Calculated properties

Formula, Space group, Case, Functional, Result
monoclinic Nb₃Se₅Cl₇, P2₁/m, "(100) face, outermost layer 2 Cl, subsurface Se, Nb and Se₂Cl, from the bulk band edges", DFT-HSE06, surface ionization energy 6.43 eV
orthorhombic CaLu₂O₄, Pnma, holes in the valence band, r2SCAN + SOC, Seebeck coefficient at 300 K (doping 1e+18 per cm³) 642 μV/K; Seebeck coefficient at 300 K (doping 1e+19 per cm³) 444 μV/K; Seebeck coefficient at 300 K (doping 1e+20 per cm³) 256 μV/K; Seebeck coefficient at 300 K (doping 1e+21 per cm³) 103 μV/K